First-principles data

r2SCAN meta-GGA gives TlPbBi2 (space group P4/mmm) a formation enthalpy of 0.1 eV atom⁻¹. r2SCAN meta-GGA predicts that F6HfNb (space group Fm-3m) has a formation enthalpy of -3.4 eV atom⁻¹.